Calculated properties

We ran r2SCAN on dilithium sulfate (Li2SO4) (Cmcm) and found that its distance to the convex hull is 35 meV atom⁻¹, its cohesive energy (E_coh) is 4.50 eV/atom and its ρ_calc is 2.69 g/cc. When Li2SO4 (P21/c) is measured, the density is 2.21 g/cm³ (288 K).
When P-43m Cu3NbS4(110) on P63mc GaN(10-10), fit 2 is calculated with r2SCAN+rVV10, the shortest interfacial contact distance is 1.87 angstrom.
When C10H11NO2S (P-1) is calculated with r2SCAN+rVV10, the EFG tensor eigenvalue Vzz for N is -8.14 ×10²¹ V/m², the EFG asymmetry (N) is 0.01, the unsigned quadrupole coupling constant (QCC) of N is 4.02 MHz, the highest-frequency N NQR line is 3.03 MHz, the EFG tensor eigenvalue Vzz for S is 18.0 ×10²¹ V/m² and the EFG asymmetry (S) is 0.96.
When intermetallic ZnGa4Al15 (P4/mmm) is calculated with r2SCAN, the shear modulus of elasticity is 28.2 GPa, the Young's modulus of elasticity is 76.2 GPa, the Poisson ratio is 0.35, the ρ_calc is 3.88 g/cc, the K is 83.7 GPa and the AU is 0.03.
We ran HSE06+D3 on indium gallium aluminum selenide (InGaAl4Se6) (Cm) and found that its directionally averaged hole effective mass (harmonic mean) is 1.415 m0 and its GaAl2Se3–InAl2Se3 mixing energy (C2/m endmembers as reference) is 3.184 meV atom⁻¹.
When Ti4InC2Bi (P-6m2) is calculated with r2SCAN, the volume-normalized absorption cross section of a small nanosphere in water (400–700 nm) is 15 μm²/μm³ and the volume-normalized absorption cross section of a small nanosphere in water (700–1350 nm) is 5.1 μm²/μm³.
When PbCu2SiS4 (P3221) is calculated with HSE06, the calculated direct band gap is 2.55 eV, the calculated band-gap energy (incl. SOC) is 1.44 eV and the calculated lowest direct bandgap including spin-orbit interaction is 1.65 eV. As measured, PbCu2SiS4 (α, trigonal) has a band gap of 1.69 eV.
When Y2Ga7 (P-3m1) is calculated with r2SCAN, the orbital-resolved DOS at EF for Y 4d (eV⁻¹ per Y atom) is 0.40, the orbital-resolved DOS at EF for Ga 4s (eV⁻¹ per Ga atom) is 0.065 and the orbital-resolved DOS at EF for Ga 4p (eV⁻¹ per Ga atom) is 0.17.
We ran r2SCAN+rVV10 on calcium yttrium antimonide (CaYSb) (I4/mmm) and found that its mean interband ε″ (800–2500 nm) is 12.
We ran B3LYP on Ba3Zr2O7 (I4/mmm) and found that its volume per atom is 16.4 Å³/atom.
We ran r2SCAN shifted to the HSE06 gap on barium iron sulfide (Ba6Fe25S27) (P-4m2) and found that its static index of refraction (electronic only) is 3.30, its optical dielectric constant is 10.9, its RI at 589 nm is 2.88, its birefringence in the long-wavelength limit is 0.063, its birefringence value (Δn) at λ = 589 nm is 0.915 and its E_onset (direct absorption, α = 1/μm) is 1.04 eV.
We ran r2SCAN on SrBiSbO6 (P-31c) and found that its εs is 9.8.
When CaMg14Ga (Amm2) is calculated with r2SCAN, the orbital-resolved DOS at EF for Ca 3d (eV⁻¹ per Ca atom) is 0.88, the orbital-resolved DOS at EF for Ga 4s (eV⁻¹ per Ga atom) is 0.057 and the orbital-resolved DOS at EF for Ga 4p (eV⁻¹ per Ga atom) is 0.53.
We ran r2SCAN on Ti3Co2NiCuIn (Pmm2) and found that its shear modulus of elasticity is 69 GPa and its Young's modulus of elasticity is 179 GPa.
We ran r2SCAN on intermetallic Sr2RhPtIn4 (Amm2) and found that its λ at the reflectance dip is 570 nm and its reflectivity at the dip is 46 %.
When the (111) surface of Ag3TaTe4 (P-43m) (ending in 3 Ag over 4 Te, from the bulk band edges) is calculated with r2SCAN+rVV10, the surface ionization energy is 5.84 eV.
When barium niobium vanadium oxide (Ba4Nb3VO12) (Im-3m) is calculated with HSE06, the max. abs. magnetic moment per V atom (within atomic spheres) is 2.00 μB.
We ran r2SCAN on HfZr5N4 (C2/m) and found that its unscreened free-electron (Drude) plasma energy is 3.40 eV, its lowest unscreened intraband plasma energy over electric-field directions is 2.45 eV, its lowest volume plasmon energy Ep is 15.63 eV, its total solar absorptance of an opaque surface is 44 %, its visible transmittance T_vis at a film thickness of 10 nm is 25 % and its spectral width of the indefinite-permittivity range is 0.00 eV.
When SnGe13 (I-4m2) is calculated with r2SCAN, the frequency of the lowest Γ-point optical mode (negative values denote imaginary frequencies) is 46.57 1/cm, the orientation-averaged phonon thermal conductivity at 300 K is 30.26 W/m-K, the basal-plane (⊥ c) lattice thermal conductivity at T = 300 K is 35.15 W/m-K and the lattice thermal conductivity (κxx + κyy + κzz)/3 at 300 K with one isotope per element is 33.45 W/m-K.
When Li3WO4(OH) (P63mc) is calculated with r2SCAN, the ρ_calc is 3.30 g/cc, the E_compound − E_competing phases is 39 meV atom⁻¹ and the cohesive energy (E_coh) is 5.09 eV/atom.
We ran r2SCAN on intermetallic Ta8Nb (I4/mmm) and found that its volume-normalized absorption cross section of a small nanosphere in water (400–700 nm) is 19 μm²/μm³ and its volume-normalized absorption cross section of a small nanosphere in water (700–1350 nm) is 3.6 μm²/μm³.
We ran r2SCAN+rVV10 on C11H12N4O3S (P-1) and found that its average Bader charge of C is 0.44 e, its average Bader charge of H is 0.28 e, its average Bader charge of O is -1.27 e, its average Bader charge of N is -1.11 e and its average Bader charge of S is 0.12 e.
We ran r2SCAN+rVV10 on rubidium cerium selenide (RbCeSe4) (P4/nbm) and found that its EFG tensor eigenvalue Vzz for Rb is -2.96 ×10²¹ V/m², its EFG asymmetry (Rb) is 0.00, its unsigned quadrupole coupling constant (QCC) of Rb is 9.56 MHz, its highest-frequency Rb NQR line is 4.78 MHz, its EFG tensor eigenvalue Vzz for Se is 54.2 ×10²¹ V/m² and its EFG asymmetry (Se) is 0.07.
We ran r2SCAN+U on RaYCuCoO5 (P4/nmm) and found that its O 2p PDOS per atom integrated over occupied states is 5.1 and its oxygen 2p band centre (filled states only, valence band top at zero) is -2.50 eV.